Calculated properties

compound  symmetry  case  method  result
monoclinic Hf<sub>3</sub>Ti<sub>2</sub>Bi<sub>4</sub>  C2/m  -  DFT (r2SCAN)  mean Bader charge (Hf) 1.13 e; mean Bader charge (Ti) 0.74 e; mean Bader charge (Bi) -1.21 e
AlP(110)/AlSb(110) stack  -  -  r²SCAN+rVV10  work of separation 0.85 J/m²; shortest distance across 2.39 Å; interface dipole -0.04 eV
α-quartz germanium dioxide  P3<sub>1</sub>21  Cr incorporated on the Ge sublattice  hybrid DFT (HSE06)  zero phonon line (electron capture at charge +1) 3.48 eV; relaxation energy (electron capture at charge +1) 1.04 eV; mean phonon energy (electron capture at charge +1) 109 meV; lower bound on the Huang Rhys factor (electron capture at charge +1) 9.5; classical barrier to nonradiative capture (electron capture at charge +1) 1.43 eV; emission peak if radiative (electron capture at charge +1) 2.44 eV
orthorhombic ordered CdSe<sub>0.25</sub>S<sub>0.75</sub>  Pmn2<sub>1</sub>  Ag incorporated on the Cd sublattice  the study of a defect (r²SCAN+rVV10, against HSE06's band edges, with one trapped carrier's self-interaction removed)  defect's formation energy in mid-gap, under the growth that favours it 0.75 eV